Simulation summary

r2SCAN run on cubic Mn2OsSi [F-43m] finished: net moment = 7.24 μB/formula unit